DFT results

La8 Rh2 Ru1 (space group C2/m, no. 12) / r2SCAN meta-GGA / number of electrons in occupied 5d states per La atom: 2.1 / band center ε_5d − EF of occupied La states: -1.54 eV / number of electrons in occupied 4f states per La atom: 0.2 / band center ε_4f − EF of occupied La states: -1.78 eV / number of electrons in occupied 4d states per Ru atom: 7.4 / band center ε_4d − EF of occupied Ru states: -2.32 eV